Computed values

When Sn4Cu3RhLa2 in P-4m2, tetragonal is calculated with r²SCAN, the unscreened Drude plasma energy is 4.13 eV, the minimum unscreened plasma energy over polarizations is 3.25 eV, the lowest plasmon energy is 12.98 eV, the plasmonic figure of merit −ε′/ε″ at 633 nm is 0.26, the αs (opaque sample) is 41 % and the VLT (10 nm film) is 31 %.

We ran r²SCAN on ZnPtIrMg in F-43m, cubic and found that its unscreened Drude plasma energy is 6.70 eV, its lowest plasmon energy is 19.77 eV, its plasmonic figure of merit −ε′/ε″ at 633 nm is 0.41, its αs (opaque sample) is 35 %, its VLT (10 nm film) is 26 % and its ⟨ε2^inter⟩ (800–2500 nm) is 22.

When TaNb4V in P-3m1 is calculated with r²SCAN, the unscreened Drude plasma energy is 5.15 eV, the minimum unscreened plasma energy over polarizations is 4.82 eV, the lowest plasmon energy is 10.50 eV, the plasmonic figure of merit −ε′/ε″ at 633 nm is 0.29, the αs (opaque sample) is 32 % and the VLT (10 nm film) is 21 %.

When GaIrFe2 in P4/mmm, tetragonal is calculated with r²SCAN, the unscreened Drude plasma energy is 4.88 eV, the minimum unscreened plasma energy over polarizations is 3.81 eV, the lowest plasmon energy is 18.66 eV, the plasmonic figure of merit −ε′/ε″ at 633 nm is 0.26, the αs (opaque sample) is 38 % and the VLT (10 nm film) is 19 %.

We ran r²SCAN on IrCoMn2 in I-4m2, tetragonal and found that its unscreened Drude plasma energy is 4.21 eV, its minimum unscreened plasma energy over polarizations is 4.11 eV, its lowest plasmon energy is 22.07 eV, its αs (opaque sample) is 40 %, its VLT (10 nm film) is 17 % and its hyperbolic bandwidth is 0.00 eV.

When Ni7GeSb2P2 in I4/mmm is calculated with r²SCAN, the unscreened Drude plasma energy is 4.35 eV, the minimum unscreened plasma energy over polarizations is 1.33 eV, the lowest plasmon energy is 18.57 eV, the plasmonic figure of merit −ε′/ε″ at 633 nm is 0.47, the αs (opaque sample) is 33 % and the VLT (10 nm film) is 22 %.

We ran r²SCAN on InCuCoTi in F-43m, cubic and found that its unscreened Drude plasma energy is 2.04 eV, its lowest plasmon energy is 13.96 eV, its αs (opaque sample) is 48 %, its VLT (10 nm film) is 30 % and its ⟨ε2^inter⟩ (800–2500 nm) is 38.

We ran r²SCAN on La3IrIn in P21/m and found that its unscreened Drude plasma energy is 2.36 eV, its minimum unscreened plasma energy over polarizations is 2.02 eV, its lowest plasmon energy is 11.55 eV, its plasmonic figure of merit −ε′/ε″ at 633 nm is 0.06, its αs (opaque sample) is 45 % and its VLT (10 nm film) is 27 %.